Computed values

cubic Ti<sub>2</sub>C was studied in r2SCAN, where its spectral position of the reflectivity minimum equals 430 nm and its dip reflectivity R<sub>dip</sub> equals 31 %.